Computed values

With r²SCAN, we obtain for zinc telluride (No. 160) a volume of the conventional unit cell (hexagonal axes, Z = 3) of 171.6 Å³ and a volume per atom of 28.59 Å³.
Calculations on Sr2AgAuPSb (No. 8) with GGA-PBEsol yield a volume of the conventional unit cell of 601.2 Å³ and a number of formula units Z of 4.
With r²SCAN, we obtain for akimotoite (magnesium metasilicate) (No. 148) a volume of the conventional unit cell (hexagonal axes, Z = 6) of 262.8 Å³.
Calculations on HfZrNb2O8 (No. 115) with SevenNet-0 (machine-learned potential) yield a volume of the conventional unit cell of 136.0 Å³ and a number of formula units Z of 1.
With PET-OMAD-S (machine-learned potential), we obtain for strontium hexaboride (No. 221) a volume of the conventional unit cell of 72.74 Å³, a number of formula units Z of 1 and a volume per atom of 10.39 Å³.
With r²SCAN, we obtain for BaSc4O6 (No. 63) a volume of the conventional unit cell (44 atoms) of 554.8 Å³.
Calculations on SrTeF6 (No. 14) with r²SCAN yield a volume of the conventional unit cell (32 atoms) of 498.2 Å³.
Calculations on MgCd2S3 (P3m1) with LDA yield a volume of the conventional unit cell of 141.7 Å³ and a number of atoms in the cell of 6.
With GGA-PBEsol, we obtain for K2CaPbBr6 (No. 146) a volume of the conventional unit cell (hexagonal axes, Z = 3) of 1068 Å³.
Calculations on Y2CoPt3Si4 (P-4m2) with r²SCAN yield a volume of the conventional unit cell (10 atoms) of 166.4 Å³ and a volume per atom of 16.64 Å³.
With r²SCAN, we obtain for GaAl3N4 (No. 215) a volume of the conventional unit cell of 85.24 Å³ and a number of formula units Z of 1.
Calculations on Ba2SiAs4 (No. 122) with r²SCAN+rVV10 yield a volume of the conventional unit cell of 800.8 Å³ and a number of formula units Z of 4.
Calculations on V12Al3Sn (Pmmm) with r²SCAN yield a volume of the conventional unit cell of 228.6 Å³, a number of formula units Z of 1 and a volume per atom of 14.29 Å³.
With r²SCAN, we obtain for ReO3 (P6322) a volume of the conventional unit cell of 90.40 Å³ and a number of formula units Z of 2.
With rev-vdW-DF2, we obtain for Zr4N4AtI3 (No. 25) a volume of the conventional unit cell of 294.8 Å³ and a number of formula units Z of 1.
Calculations on Cd2B9N9 (No. 10) with r²SCAN yield a volume of the conventional unit cell of 901.6 Å³, a number of atoms in the cell of 80 and a volume per atom of 11.27 Å³.
With r²SCAN, we obtain for ZrMoC2 (R3m) a volume of the conventional unit cell (hexagonal axes, Z = 6) of 278.6 Å³.
With GGA-PBEsol, we obtain for C4H7BrINTe2 (No. 9) a volume of the conventional unit cell (64 atoms) of 1017 Å³.
Calculations on Cr2TiTe4 (C2/m) with PET-OMat-S (machine-learned potential) yield a volume of the conventional unit cell (14 atoms) of 348.9 Å³.
With r²SCAN, we obtain for AlB2-type yttrium diboride (No. 191) a volume of the conventional unit cell (Z = 1) of 36.43 Å³.
With r²SCAN, we obtain for V3PtN (No. 221) a volume of the conventional unit cell of 59.78 Å³, a number of atoms in the cell of 5 and a volume per atom of 11.96 Å³.
Calculations on Ge3As2Te6 (R3m) with r²SCAN+rVV10 yield a volume of the conventional unit cell (hexagonal axes, 33 atoms) of 909.1 Å³.
Calculations on TiWCN (P3m1) with LDA yield a volume of the conventional unit cell of 39.30 Å³, a number of formula units Z of 1 and a volume per atom of 9.825 Å³.
With PBE+U, we obtain for Na2V2O3F2 (C2/m) a volume of the conventional unit cell (Z = 4) of 583.2 Å³.